According to vdW-DF3-opt2, TiSi15Se16S16 (space group P1) has a magnetic moment of 0.00 μB/formula unit. At the r2SCAN meta-GGA level, BaCuTaTe4 (space group I222) shows a magnetic moment of 0.00 μB/formula unit.